Calculated properties

r²SCAN with spin–orbit coupling run on monoclinic Bi3SeS3 [P21/m, monoclinic] (remark: The undoped crystal's own electrons and holes change the coefficient by 10 μV/K or more up to 10²¹ per cm³ at 300 K, up to 10²¹ at 600 K and up to 10²¹ at 900 K, and the second set's often at heavier doping and lower temperature too. Those values, of which some even have their sign reversed, hang on the overlap, and on giving electrons and holes the same relaxation time. r2SCAN can close a real gap. HSE06 gives these bands no gap) finished: undoped conductivity over relaxation time (third, 300 K) = 46 ×10¹⁸ per Ω m s, undoped conductivity over relaxation time (third, 600 K) = 43 ×10¹⁸ per Ω m s, undoped conductivity over relaxation time (third, 900 K) = 40 ×10¹⁸ per Ω m s